DFT results

Task: estimate the DFT (PBEsol) result for Cr3Fe3Ge2 [Amm2].
Answer: conventional cell volume (Z = 2) 185.8 Å³ and volume per atom 11.61 Å³

Q: What does r2SCAN meta-GGA give for BiO4Y [P2/c]?
A: The conventional cell volume (12 atoms) is 157.9 Å³.

Q: What does r2SCAN+rVV10 give for BrI3Mg2 [Pm]?
A: The conventional cell volume is 195.5 Å³ and the number of formula units Z is 1.

Q: What does DFT (PBE) give for SrZn2N2 [P-3m1]?
A: The conventional cell volume (5 atoms) is 68.89 Å³.

Q: What does DFT (PBEsol) give for AlGeSc [P21/m]?
A: The conventional cell volume is 105.4 Å³, the number of formula units Z is 2 and the volume per atom is 17.57 Å³.

Task: estimate the DFT (PBEsol) result for Co9Hf2Ta [R-3m].
Answer: conventional cell volume (hexagonal axes) 435.2 Å³ and number of atoms in the cell 36

Q: What does DFT (PBE) give for C2Ge3Si3Zr2 [Imm2]?
A: The conventional cell volume is 345.4 Å³ and the number of atoms in the cell is 20.

Task: estimate the r2SCAN meta-GGA result for Ge4ScTiZr4 [P4/m].
Answer: conventional cell volume (Z = 1) 190.2 Å³

Task: estimate the SevenNet-0 (machine-learned potential) result for Ag4Al2GdY5 [I4/mmm].
Answer: conventional cell volume (Z = 2) 583.9 Å³ and volume per atom 24.33 Å³

Task: estimate the r2SCAN meta-GGA result for W7Mo5 [Cmmm].
Answer: conventional cell volume 379.2 Å³, number of atoms in the cell 24 and volume per atom 15.80 Å³

Task: estimate the r2SCAN+U result for Fe8O12Si [P21/m].
Answer: conventional cell volume (Z = 2) 444.8 Å³ and volume per atom 10.59 Å³

Q: What does SevenNet-0 (machine-learned potential) give for platinum monosilicide (PtSi) [Pm-3m]?
A: The conventional cell volume (Z = 1) is 29.34 Å³ and the volume per atom is 14.67 Å³.

Task: estimate the r2SCAN meta-GGA result for RbV5Se8 [C2/m].
Answer: conventional cell volume 609.8 Å³ and number of atoms in the cell 28

Task: estimate the PET-OMat-S (machine-learned potential) result for InH3 [Pm-3m].
Answer: conventional cell volume (Z = 1) 57.02 Å³

Task: estimate the MACE-MPA-0 (machine-learned potential) result for In3NaP2Se2 [P-4m2].
Answer: conventional cell volume (8 atoms) 232.0 Å³

Q: What does MACE-MPA-0 (machine-learned potential) give for Al2CoCu [P4/mmm]?
A: The conventional cell volume (4 atoms) is 49.09 Å³ and the volume per atom is 12.27 Å³.